First-principles data

When an I-on-S substitution (next to 1 Hf and 2 Sn) in HfSn3S2Se6 (space group Pm, #6) (1 in 4) is calculated with r2SCAN+D3(BJ), the ΔE_sub is 0.0 eV.

When a Pd-on-Cu substitution (next to 6 Hf and 3 Zn) in HfCuZn (space group P31m, #157) (1 in 9) is calculated with DFT-HSE06, the ΔE_sub is -1.3 eV.

We ran DFT-HSE06 on a Sc-on-Ba substitution in tetragonal BTO (1 in 8) (remark: doubtful: it includes the strain energy of another functional's geometry) and found that its ΔE_sub is 0.7 eV.

We ran DFT (LDA) on an In-on-Ga substitution in wurtzite gallium(III) arsenide (space group P6_3mc, #186) (1 in 18) (remark: doubtful: it includes the strain energy of another functional's geometry) and found that its ΔE_sub is 0.4 eV.

When a Si-on-P substitution in AcZnPO (space group P4/nmm, #129) (1 in 8) is calculated with optB88-vdW (remark: doubtful: it includes the strain energy of another functional's geometry), the ΔE_sub is 1.8 eV.

When Pb substituting for In in SrPtIn (space group P31m) (1 in 9) is calculated with DFT-PBEsol, the ΔE_sub is 0.2 eV.

We ran DFT-r2SCAN on a Cd-on-In substitution in Pd2InGa (space group P4/mmm, #123) (1 in 8) and found that its ΔE_sub is -0.1 eV.

We ran DFT-PBEsol on a Ba-on-Cs substitution (site 2 of 2) in Cs3H2F (space group Immm, #71) (1 in 27) (remark: doubtful) and found that its ΔE_sub is 0.0 eV.